DFT results

(1 1 2)-oriented Ag<sub>2</sub>BaGe<sub>2</sub> surface (space group #139), Ge termination above BaAg<sub>2</sub> by r2SCAN => outward displacement of the outermost Ge atoms relative to the slab centre 0.04 angstrom
(-1 1 3)-oriented Co<sub>13</sub>Fe<sub>2</sub> surface (space group #2), Co13Fe2 termination above Co13Fe2 by r2SCAN => outward displacement of the outermost Co atoms relative to the slab centre -0.06 angstrom, outward displacement of the outermost Fe atoms relative to the slab centre 0.01 angstrom
(1 0 0)-oriented C<sub>11</sub>H<sub>18</sub>CdO<sub>10</sub> surface (space group #2), O (out of H<sub>2</sub>O) termination above H (out of CH<sub>2</sub>), H (out of HO), CO<sub>2</sub> (out of CHO<sub>2</sub>), H (out of CHO<sub>2</sub>), O (out of HO), CH (out of CH<sub>2</sub>), 2 H (out of H<sub>2</sub>O) and 2 C by r2SCAN+rVV10 => outward displacement of the outermost O atoms relative to the slab centre -1.40 angstrom
SrZn2F6 (space group C2/m), (110) surface, ending in F over F and Zn by r2SCAN => outward displacement of the outermost F atoms relative to the slab centre -0.08 angstrom
(10-11)-oriented CeLi<sub>2</sub>P<sub>2</sub> surface (space group #164), Li termination above P by r2SCAN => outward displacement of the outermost Li atoms relative to the slab centre -0.16 angstrom
CuP15 (space group P-1), (1-10) surface, ending in P over P, P, 2 P, P and P by r2SCAN+rVV10 => outward displacement of the outermost P atoms relative to the slab centre 0.14 angstrom
(1 1 -1)-oriented PtNiSi<sub>2</sub> surface (space group #11), Ni termination above Si by r2SCAN => outward displacement of the outermost Ni atoms relative to the slab centre -0.68 angstrom
(2 0 3)-oriented Nb<sub>8</sub>Hf surface (space group #12), Nb8Hf termination above Nb8Hf by r2SCAN => outward displacement of the outermost Hf atoms relative to the slab centre 0.04 angstrom
Ca3Ga2O6 (space group I4/mmm), (001) surface, ending in O over Ca by r2SCAN => outward displacement of the outermost O atoms relative to the slab centre 0.03 angstrom
(1 0 0)-oriented HfGd<sub>2</sub>O<sub>5</sub> surface (space group #63), HfGd2O5 termination above HfGd2O5 by r2SCAN => outward displacement of the outermost Gd atoms relative to the slab centre 0.01 angstrom, outward displacement of the outermost Hf atoms relative to the slab centre -0.25 angstrom
(10-11)-oriented Sn<sub>2</sub>Ba surface (space group #164), Sn termination above Ba by r2SCAN => outward displacement of the outermost Sn atoms relative to the slab centre -0.13 angstrom
Hf3Fe2Si3 (space group Cmcm), (010) surface, ending in 2 Hf over 2 Si by r2SCAN => outward displacement of the outermost Hf atoms relative to the slab centre -0.22 angstrom
(1 1 0)-oriented BaSbO<sub>2</sub>Cl surface (space group #63), Ba termination above Cl by r2SCAN => outward displacement of the outermost Ba atoms relative to the slab centre -0.31 angstrom
(0 1 0)-oriented AuCa surface (space group #63), Ca termination above Au by r2SCAN => outward displacement of the outermost Ca atoms relative to the slab centre -0.06 angstrom
(1 1 0)-oriented CaSiP<sub>2</sub> surface (space group #122), P termination above CaSi by r2SCAN => outward displacement of the outermost P atoms relative to the slab centre 0.19 angstrom
(0 1 0)-oriented TaSrF<sub>7</sub> surface (space group #11), F termination above F and SrTaF<sub>3</sub> by r2SCAN => outward displacement of the outermost F atoms relative to the slab centre 0.14 angstrom